First-principles data

Q: What does MACE-MPA-0+D3(BJ) (machine-learned potential) give for rhombohedral CaMgP₂Se₆ (space group #146)?
A: The cell volume (hexagonal axes, Z = 3) is 738.9 Å³ and the volume per atom is 24.63 Å³.

Q: What does HSE06 give for trigonal strontium niobium titanium oxide Sr₃Nb₂TiO₉ (space group #164)?
A: The volume of the conventional unit cell (15 atoms) is 189.2 Å³ and the volume per atom is 12.61 Å³.

Task: estimate the PBE result for TaVN2 (space group P-6m2).
Answer: conventional cell volume (Z = 1) 39.66 Å³

Q: What does PBEsol give for hexagonal YNiPdAl₃ intermetallic (space group #194)?
A: The unit-cell volume is 197.0 Å³ and the number of atoms in the cell is 12.